{"formula": "HfPd6In", "sg": "P4/mmm, #123", "xc": "PET-OMat-S (machine-learned potential)", "volume of the unit cell (8 atoms) [Å³]": 130.4}
{"formula": "Ba2Cu3VS6", "sg": "C2/c", "xc": "DFT (r2SCAN)", "conventional cell volume [Å³]": 1055, "number of formula units Z": 4}
{"formula": "PtF3", "sg": "R-3c, #167", "xc": "DFT (PBEsol)", "cell volume (hexagonal axes) [Å³]": 333.4, "number of atoms in the cell": 24}
{"formula": "RbCuHg2I6", "sg": "P1", "xc": "r²SCAN+rVV10", "unit cell volume (Z = 1) [Å³]": 410.3, "volume per atom [Å³]": 41.03}